PBEsol predicts that Pt3SSe3Te2 in Cm (+1% biaxial strain in the (001) plane) has a longest distance from S to its first shell of neighbours of 2.446 Å and a strain normal to the (001) plane of -1.422 %.